First-principles data

[r2SCAN] Dy6Mn23 [Fm-3m]: energy above hull = 0.0 meV/atom, states at Fermi level = 0.43 per eV per atom, unenhanced Sommerfeld coefficient = 29.6 mJ/(mol K²), density = 7.23 g/cm³, net moment without 4f moments = 34.89 μB per formula unit
[r2SCAN] La2Pt5B [I4mm]: energy above hull = 72 meV/atom, cohesive energy = 6.29 eV/atom, states at Fermi level = 0.23 per eV per atom, unenhanced Sommerfeld coefficient = 4.32 mJ/(mol K²), density = 13.29 g/cm³, formation energy with spin-orbit coupling = -0.935 eV/atom
[r2SCAN+rVV10] GaK3S3 [P21/c, no. 14]: isochoric heat capacity (50 K) = 61.6 J/(mol K), isochoric heat capacity (100 K) = 114.8 J/(mol K), isochoric heat capacity (200 K) = 152.6 J/(mol K), isochoric heat capacity (298 K) = 163.8 J/(mol K), isochoric heat capacity (600 K) = 171.5 J/(mol K), isochoric heat capacity (1000 K) = 173.6 J/(mol K)
[PBEsol+DMFT] YTiGe [I4/mmm]: electronic heat capacity coefficient γ = 16.107 mJ/(mol K²)